We ran LDA on α-NaFeO2-type SrHfN2 and found that its lowest zone-center optical phonon frequency (negative if imaginary) is 102.3 cm^-1.
When Sr3MgTc2O9 [P-3m1] is calculated with r2SCAN, the asymptotic Curie temperature is -323 K.
We ran r2SCAN on FeRuIr4 [Cmc21] and found that its nearest-neighbour bond length d(Fe–Ir) is 2.64 angstrom, its shortest Ir–Ir bond length is 2.66 angstrom and its nearest-neighbour bond length d(Ru–Ir) is 2.66 angstrom.
When a F substitutional on Se in cinnabar-type HgSe (in the growth that favours it most) is calculated with r2SCAN+rVV10 with HSE06 band edges, the formation energy with the Fermi level at midgap is 0.60 eV.
When non-crystalline Zn–Si–O (33.3 at.% Zn, 11.1 at.% Si and 55.6 at.% O) is calculated with r2SCAN+rVV10 (remark: a learned potential made the glass), the minimum thermal conductivity at room temperature (Cahill-Pohl model) is 0.98 W/m-K, the high-T Cahill-Watson-Pohl minimum thermal conductivity is 1.1 W/m-K, the longitudinal acoustic velocity is 5.34 km s⁻¹ and the shear-wave velocity V_S is 2.67 km s⁻¹.
We ran GW (G0W0 from HSE06) on AuAl3In2Se8 [P-4] and found that its calculated min. direct gap is 1.957 eV and its median energy of optical transitions is 6.431 eV.
We ran r2SCAN+rVV10 on BaGaAlS4 [P4/nbm] (at 600 K) and found that its frequency at 50% cumulative lattice thermal conductivity for 100 nm grains is 80 cm^-1 and its frequency at 90% cumulative lattice thermal conductivity for 100 nm grains is 208 cm^-1.
When antisite C on the Si sublattice adjacent to an O interstitial defect in 4H-SiC is calculated with HSE06 (remark: C_Si–O_i can rearrange into a lower defect; at or just beyond a band edge in HSE06), the ε(0/2-) − E_v is 3.21 eV and the E_c − ε(0/2-) is -0.07 eV.
When RbAgCeBr5 [C2/c] is calculated with r2SCAN+U, the site-projected magnetic moment of Ce is 1.01 μB.
We ran PBEsol on roquesite (CuInS2) and found that its lowest zone-center optical phonon frequency (negative if imaginary) is 72.38 cm^-1, its average lattice thermal conductivity at room temperature is 11.74 W/m-K, its lattice thermal conductivity κ_⊥ (normal to c) at room temperature is 11.52 W/m-K, its c-axis lattice thermal conductivity at room temperature is 12.18 W/m-K and its mean phonon thermal conductivity κ_ph at room temperature, excluding phonon-isotope scattering is 11.81 W/m-K. Measurements on it find a thermal conductivity of 0.037 W/(cm K) (chalcopyrite).
When BiCuS2 [Pnma] (temperature: 600, bands: hse06, carriers: electrons, doping: 19) is calculated with strained cells' levels (r2SCAN, without spin-orbit coupling), the electron deformation potential is 1.7 eV.
When the (010) surface of Cu7Ag [Cmmm] (ending in 2 Cu over Cu and, on the other side, ending in CuAg over 2 Cu) is calculated with r2SCAN, the mean surface energy γ is 1.55 J/m^2 and the mean direction-averaged surface stress (tensile positive) is 2.2 N/m.
We ran HSE06 on an In monovacancy in MgInAlTe4 [I-4] (remark: further charges may be stable) and found that its ε(2-/3-) − E_v is 1.81 eV and its E_c − ε(2-/3-) is 0.37 eV.
When Ca2FeIrO6 double perovskite is calculated with r2SCAN+U, the V_zz at the Ca nucleus is -2.31 ×10²¹ V/m², the EFG asymmetry (Ca) is 0.11, the unsigned quadrupole coupling constant (QCC) of Ca is 2.28 MHz, the frequency of the uppermost Ca NQR line is 0.488 MHz, the V_zz at the Fe nucleus is 3.48 ×10²¹ V/m² and the EFG asymmetry (Fe) is 0.44.
When Rh2AuBe3 [P4/mmm] is calculated with r2SCAN, the ρ × λ (worst axis) is 22.4 ×10⁻¹⁶ Ω m².
We ran SevenNet-0 (machine-learned potential) on Zr3Pd [Pm-3n] and found that its incompressibility is 119 GPa.
We ran r2SCAN on ErNi2Ge2 [I4/mmm] and found that its single-crystal elastic constant C11 is 217 GPa, its single-crystal elastic constant C12 is 72.1 GPa, its single-crystal elastic constant C13 is 105 GPa, its single-crystal elastic constant C33 is 208 GPa, its single-crystal elastic constant C44 is 56.0 GPa and its single-crystal elastic constant C66 is 39.6 GPa.
When CsClF6 [R-3] (-1.6% biaxial strain in the (0001) plane) is calculated with PBEsol (remark: without LO-TO splitting), the highest-frequency Γ mode without LO–TO splitting is 587 cm^-1.
We ran r2SCAN on LaNb2Ge2 [I4/mmm] and found that its occupation n_4s per Ge atom is 1.3, its Ge 4s-band center vs. E_F (occupied states) is -8.91 eV, its occupation n_4p per Ge atom is 2.9 and its Ge 4p-band center vs. E_F (occupied states) is -2.82 eV.
We ran r2SCAN+rVV10 shifted to the HSE06 gap on Se2Br [C2/m] and found that its zero-frequency electronic refractive index is 3.25, its high-frequency dielectric constant ε_∞ is 10.6, its refractive index at 589 nm is 4.08, its Δn(λ → ∞) is 1.226, its birefringence at a wavelength of 589 nm is 1.781 and its energy at which direct absorption first reaches 1 per micrometre is 1.85 eV.
When CuCrHfS4 [P2] is calculated with r2SCAN, the magnitude of m_s(Cr) with SOC is 2.75 μB.
When conduction-band electrons in Nd2O2(O2) [C2/m] is calculated with HSE06, the thermopower at room temperature for a doping level of 1e+18 cm⁻³ is -537 μV K⁻¹, the thermopower at room temperature for a doping level of 1e+19 cm⁻³ is -340 μV K⁻¹, the thermopower at room temperature for a doping level of 1e+20 cm⁻³ is -157 μV K⁻¹ and the thermopower at room temperature for a doping level of 1e+21 cm⁻³ is -53 μV K⁻¹.
We ran r2SCAN with HSE06 band edges on a Si monovacancy in SrGa2Si2O8 [P21/c] (site 4e at 0.45 0.7 0.06, in the growth that favours it most) and found that its defect formation energy of the +2 charge state for E_F at the valence band edge is 3.43 eV, its defect formation energy of the +1 charge state for E_F at the valence band edge is 4.16 eV, its defect formation energy of the 0 charge state for E_F at the valence band edge is 6.11 eV, its defect formation energy of the -1 charge state for E_F at the valence band edge is 9.07 eV, its defect formation energy of the -2 charge state for E_F at the valence band edge is 12.39 eV and its defect formation energy of the -3 charge state for E_F at the valence band edge is 16.34 eV.
We ran HSE06 on Pb2Zn4S5Se [R3m] (on the lattice of Hg2Zn4S5Se) and found that its lowest zone-center optical phonon frequency (negative if imaginary) is -45.19 cm^-1.
We ran DD-RSH-CAM on antisite Zn on the Se sublattice in ordered Mg0.5Zn0.5Se [Cm] (site 2a at 0.93 0 0.32) (remark: further charges may be stable) and found that its ε(-/2-) − E_v is 3.73 eV and its E_c − ε(-/2-) is 0.05 eV.
When a (131)-oriented Mg5CdS6 surface [C2/m] (Mg5CdS6 termination above Mg5CdS6, from the bulk band edges) is calculated with r2SCAN, the conduction band minimum below the vacuum level is 2.71 eV.
When W (110) (Im-3m) with a Nb (110) (Im-3m) overlayer, fit 2 is calculated with r2SCAN+rVV10, the ideal work of separation (W_sep) is 5.38 J/m^2, the minimum atom–atom distance between film and substrate is 2.57 angstrom and the CPD is -0.291 eV.
When a substitutional Sb impurity (Ge or Si site) at the Si0.5Ge0.5-on-Si(001) interface (0.84×10¹⁴ per cm²) is calculated with r2SCAN (remark: the alloy is an ordered stand-in), the solute segregation energy ΔE_seg referenced to a bulk-like site in Si is 0.01 eV and the energy of segregation to the interface from within Si0.5Ge0.5 is -0.05 eV.
We ran r2SCAN+rVV10 on SnSb4Te7 [P-3m1] and found that its electron DOS mass m_de is 0.67 m0, its N_C (300 K) is 1.4e+19 cm⁻³, its CB1–CB2 separation is 0.01 eV, its valence-band hole effective mass is 0.11 m0, its m*_DOS,h is 0.10 m0 and its effective density of states for holes at room temperature is 8.5e+17 cm⁻³.
When Tl3NpS3 [P21/m] is calculated with r2SCAN+rVV10, the occupation n_6s per Tl atom is 1.8, the Tl 6s-band center vs. E_F (occupied states) is -5.93 eV, the occupation n_6p per Tl atom is 1.0, the occupation n_6d per Np atom is 2.0, the occupation n_5f per Np atom is 4.1 and the Np 5f-band center vs. E_F (occupied states) is -1.09 eV.
When KZnPdCl6 [C2] is calculated with r2SCAN+rVV10, the energy separation to the next valence band of the same spin is 0.86 eV.
We ran r2SCAN on MnAlSi [Pnma] (at 600 K) and found that its Λ_median of heat-carrying phonons is 12 nm, its κ-weighted median phonon speed is 4.5 km s⁻¹ and its median heat-carrier lifetime is 2.6 ps.